Calculated properties

According to PET-OMAD-S+D3(BJ) (machine-learned potential), SrMgO2 (strontium magnesium oxide) (space group P4/mmm, no. 123) has a unit cell volume (Z = 1) of 53.68 Å³.